1. La$_4$CuNiO$_8$ (#12): r2SCAN antiferromagnetic-to-paramagnetic transition temperature 268 K, T$_{MFA}$ 559 K, θ$_{CW}$ -343 K, spin-wave bandwidth 506 meV, largest spin-wave velocity 89 km s⁻¹, magnon velocity (minimum) 0.50 km s⁻¹
2. Mg$_6$ZnVO$_8$ (#123): r2SCAN antiferromagnetic-to-paramagnetic transition temperature 151 K, T$_{MFA}$ 360 K, θ$_{CW}$ -357 K, spin-wave bandwidth 64 meV, largest spin-wave velocity 29 km s⁻¹
3. K$_3$CaNi$_2$F$_9$ (#164): r²SCAN+U antiferromagnetic-to-paramagnetic transition temperature 42 K, T$_{MFA}$ 119 K, θ$_{CW}$ -123 K, spin-wave bandwidth 30 meV, largest spin-wave velocity 11 km s⁻¹
4. nickel sulfate (#63): r²SCAN+U antiferromagnetic-to-paramagnetic transition temperature 26 K, T$_{MFA}$ 35 K, θ$_{CW}$ -41 K, spin-wave bandwidth 14 meV, largest spin-wave velocity 5.8 km s⁻¹, magnon velocity (minimum) 1.1 km s⁻¹ [measured: Néel temperature = 37 K (CrVO4 type), Curie-Weiss temperature = -82 K (orthorhombic)]
5. K2Fe2O(C2O4)2Cl2·4H2O (Fdd2): r²SCAN+U+rVV10 antiferromagnetic-to-paramagnetic transition temperature 78 K, T$_{MFA}$ 613 K, θ$_{CW}$ -621 K, spin-wave bandwidth 38 meV, largest spin-wave velocity 17 km s⁻¹, magnon velocity (minimum) 6.6 km s⁻¹
6. K$_2$VBr$_4$F$_2$ (#139): r²SCAN+U+rVV10 antiferromagnetic-to-paramagnetic transition temperature 2.0 K, T$_{MFA}$ 4.7 K, θ$_{CW}$ -4.9 K, spin-wave bandwidth 2.5 meV, largest spin-wave velocity 2.0 km s⁻¹
7. FeV$_2$O$_6$ (#12): r²SCAN+U antiferromagnetic-to-paramagnetic transition temperature 8.3 K, T$_{MFA}$ 12 K, θ$_{CW}$ 8.8 K, spin-wave bandwidth 2.4 meV, largest spin-wave velocity 0.31 km s⁻¹, magnon velocity (minimum) 0.17 km s⁻¹
8. TiV$_2$MoO$_6$ (#146): r2SCAN antiferromagnetic-to-paramagnetic transition temperature 568 K, T$_{MFA}$ 1290 K, θ$_{CW}$ -1010 K, spin-wave bandwidth 298 meV
9. Fr2NbBr5Cl (I4mm): r²SCAN+rVV10 antiferromagnetic-to-paramagnetic transition temperature 5.8 K, T$_{MFA}$ 14 K, θ$_{CW}$ -13 K, spin-wave bandwidth 7.5 meV, largest spin-wave velocity 6.0 km s⁻¹
10. Mg$_{14}$MnFeO$_{16}$ (#47): r2SCAN antiferromagnetic-to-paramagnetic transition temperature 143 K, T$_{MFA}$ 336 K, θ$_{CW}$ -327 K, spin-wave bandwidth 46 meV, largest spin-wave velocity 19 km s⁻¹
11. Mg$_6$NiCoO$_8$ (#123): r2SCAN antiferromagnetic-to-paramagnetic transition temperature 151 K, T$_{MFA}$ 442 K, θ$_{CW}$ -301 K
12. Sr$_2$CuO$_2$Br$_2$ (#139): r2SCAN antiferromagnetic-to-paramagnetic transition temperature 196 K, T$_{MFA}$ 399 K, θ$_{CW}$ -269 K, spin-wave bandwidth 461 meV, largest spin-wave velocity 150 km s⁻¹
13. CsCuScS$_3$ (#63): r2SCAN antiferromagnetic-to-paramagnetic transition temperature 47 K, T$_{MFA}$ 93 K, θ$_{CW}$ 82 K, spin-wave bandwidth 125 meV
14. K$_2$OsBr$_4$Cl$_2$ (#12): r²SCAN+rVV10 antiferromagnetic-to-paramagnetic transition temperature 67 K, T$_{MFA}$ 88 K, θ$_{CW}$ -88 K, spin-wave bandwidth 23 meV, largest spin-wave velocity 16 km s⁻¹, magnon velocity (minimum) 12 km s⁻¹
15. AgIrF$_5$ (#15): r2SCAN antiferromagnetic-to-paramagnetic transition temperature 8.4 K, T$_{MFA}$ 15 K, θ$_{CW}$ 6.9 K, spin-wave bandwidth 15 meV, largest spin-wave velocity 2.1 km s⁻¹, magnon velocity (minimum) 0.54 km s⁻¹
16. K$_2$TcBr$_4$Cl$_2$ (#12): r²SCAN+rVV10 antiferromagnetic-to-paramagnetic transition temperature 7.5 K, T$_{MFA}$ 25 K, θ$_{CW}$ -65 K, spin-wave bandwidth 7.7 meV, largest spin-wave velocity 6.1 km s⁻¹
17. Mg$_2$MnSbO$_6$ (#11): r²SCAN+U antiferromagnetic-to-paramagnetic transition temperature 22 K, T$_{MFA}$ 41 K, θ$_{CW}$ 24 K, spin-wave bandwidth 9.0 meV, largest spin-wave velocity 1.4 km s⁻¹, magnon velocity (minimum) 0.32 km s⁻¹
18. K3Mn2Cl7 (I4/mmm): r²SCAN+U+rVV10 antiferromagnetic-to-paramagnetic transition temperature 73 K, T$_{MFA}$ 142 K, θ$_{CW}$ -170 K, spin-wave bandwidth 14 meV, largest spin-wave velocity 7.3 km s⁻¹
19. SrFeP (#129): r2SCAN antiferromagnetic-to-paramagnetic transition temperature 451 K, T$_{MFA}$ 751 K, θ$_{CW}$ -968 K, spin-wave bandwidth 377 meV, largest spin-wave velocity 120 km s⁻¹, magnon velocity (minimum) 28 km s⁻¹
20. manganese borohydride (#142): r2SCAN antiferromagnetic-to-paramagnetic transition temperature 91 K, T$_{MFA}$ 145 K, θ$_{CW}$ -164 K
21. Zn$_2$Mn(AsO$_4$)$_2$ (#2): r²SCAN+U antiferromagnetic-to-paramagnetic transition temperature 1.3 K, T$_{MFA}$ 2.8 K, θ$_{CW}$ -2.5 K, spin-wave bandwidth 0.30 meV, largest spin-wave velocity 0.21 km s⁻¹, magnon velocity (minimum) 0.03 km s⁻¹
22. CaAg(SeO3)2 (C2/c): r2SCAN antiferromagnetic-to-paramagnetic transition temperature 6.9 K, T$_{MFA}$ 13 K, θ$_{CW}$ -3.5 K
23. Ba$_3$CaFe$_2$O$_9$ (#194): r²SCAN+U antiferromagnetic-to-paramagnetic transition temperature 21 K, T$_{MFA}$ 52 K, θ$_{CW}$ -80 K, spin-wave bandwidth 11 meV, largest spin-wave velocity 6.1 km s⁻¹, magnon velocity (minimum) 1.2 km s⁻¹
24. La$_2$Mn$_2$Se$_5$ (#46): r2SCAN antiferromagnetic-to-paramagnetic transition temperature 195 K, T$_{MFA}$ 297 K, θ$_{CW}$ -306 K, spin-wave bandwidth 38 meV, largest spin-wave velocity 12 km s⁻¹
25. Rb$_3$AgF$_7$ (#127): r2SCAN antiferromagnetic-to-paramagnetic transition temperature 3.9 K, T$_{MFA}$ 5.2 K, θ$_{CW}$ -3.5 K, spin-wave bandwidth 2.9 meV, largest spin-wave velocity 1.7 km s⁻¹, magnon velocity (minimum) 1.2 km s⁻¹
26. CaGa$_2$MoO$_6$ (#15): r²SCAN+U antiferromagnetic-to-paramagnetic transition temperature 10 K, T$_{MFA}$ 15 K, θ$_{CW}$ -20 K, spin-wave bandwidth 4.8 meV, largest spin-wave velocity 3.0 km s⁻¹, magnon velocity (minimum) 1.1 km s⁻¹
27. ordered VI$_{1.5}$Br$_{0.5}$ (#12): r²SCAN+U+rVV10 antiferromagnetic-to-paramagnetic transition temperature 20 K, T$_{MFA}$ 50 K, θ$_{CW}$ -33 K, spin-wave bandwidth 12 meV, largest spin-wave velocity 3.1 km s⁻¹
28. LiTiMoO4 (Cmcm): r2SCAN antiferromagnetic-to-paramagnetic transition temperature 109 K, T$_{MFA}$ 588 K, θ$_{CW}$ -511 K, spin-wave bandwidth 119 meV, largest spin-wave velocity 56 km s⁻¹, magnon velocity (minimum) 3.1 km s⁻¹
29. Ruddlesden-Popper Sr$_3$Cr$_2$O$_7$ (#139): r2SCAN antiferromagnetic-to-paramagnetic transition temperature 187 K, T$_{MFA}$ 333 K, θ$_{CW}$ -259 K, spin-wave bandwidth 104 meV, largest spin-wave velocity 33 km s⁻¹
30. lanthanum titanium trioxide (#167): r²SCAN+U antiferromagnetic-to-paramagnetic transition temperature 58 K, T$_{MFA}$ 78 K, θ$_{CW}$ -81 K, spin-wave bandwidth 46 meV, largest spin-wave velocity 16 km s⁻¹ [measured: LaTiO3 (distorted perovskite, GdFeO3-type, Pnma): Néel temperature = 145 K (G-type order)]
31. KCuCrCl$_6$ (#5): r²SCAN+U+rVV10 antiferromagnetic-to-paramagnetic transition temperature 13 K, T$_{MFA}$ 53 K, θ$_{CW}$ -24 K, spin-wave bandwidth 27 meV, largest spin-wave velocity 3.3 km s⁻¹
32. FeVO4 (Cmcm): r²SCAN+U antiferromagnetic-to-paramagnetic transition temperature 33 K, T$_{MFA}$ 86 K, θ$_{CW}$ -105 K, spin-wave bandwidth 8.2 meV, largest spin-wave velocity 3.4 km s⁻¹, magnon velocity (minimum) 1.1 km s⁻¹ [measured: FeVO4 (P-1): Néel temperature = 22 K (Mössbauer)]